Q: What does r²SCAN give for Cr5Al2CN2 in R-3m (remark: not the ground state)?
A: The cell volume (hexagonal axes) is 328.1 Å³, the number of atoms in the cell is 30 and the volume per atom is 10.94 Å³.